Simulation summary

| compound | symmetry | case | theory | result |
|---|---|---|---|---|
| ZrTe2 | R-3m | at 3 GPa | HSE06+D3(BJ) | lowest zone-centre optic mode frequency (negative when imaginary) 107.6 cm⁻¹ |
| Sr3La3Si4 | Amm2 | - | r²SCAN | density of states at the Fermi energy 0.23 per eV per atom |